CoRhYP2 [I-4m2] | GGA-PBEsol (remark: not the ground state) | elastic stiffness coefficient c13: 132.1 GPa | elastic stiffness coefficient c33: 301.6 GPa | elastic stiffness coefficient c44: 99.27 GPa | highest spin moment of any atom: 0.482 μ_B | Poisson's ratio (Hill): 0.281 | longitudinal wave speed cL in a polycrystal: 6.164 km s⁻¹
L10 IrTa | vdW-DF3-opt1 | elastic stiffness coefficient c13: 216.2 GPa | elastic stiffness coefficient c33: 491.5 GPa | elastic stiffness coefficient c44: 145.3 GPa | Poisson's ratio (Hill): 0.324 | longitudinal wave speed cL in a polycrystal: 4.780 km s⁻¹ | aggregate shear-wave velocity VS: 2.439 km s⁻¹